Compound	Symmetry	Method	Cell volume V (Z = 2) [Å³]
Pd2Ge	I4/mmm	MS2	97.09